Calculated properties

Mg2CrV3S8 (R-3m)
functional: r2SCAN
mean Bader charge (Mg): 1.67 e
mean Bader charge (Cr): 1.44 e
mean Bader charge (V): 1.58 e
mean Bader charge (S): -1.19 e